[r²SCAN+U] Magnéli phase trivanadium pentoxide (V3O5) [P2/c, #13]: phonon entropy Sph(50 K) = 3.2 J/(mol K), phonon entropy Sph(100 K) = 18.4 J/(mol K), phonon entropy Sph(200 K) = 71.2 J/(mol K), phonon entropy Sph(298 K) = 123.2 J/(mol K), phonon entropy Sph(600 K) = 240.8 J/(mol K), phonon entropy Sph(1000 K) = 337.6 J/(mol K) [experiment: standard entropy = 163 J/(mol K) (298 K)]